- Ga5 Pt1 Sc6 (Cmmm, No. 65): r2SCAN width of the hyperbolic region 0.00 eV, ⟨ε2^inter⟩ (800–2500 nm) 38
- La5 N6 Ta1 (C2/m, No. 12): r2SCAN width of the hyperbolic region 0.00 eV, ⟨ε2^inter⟩ (800–2500 nm) 6.9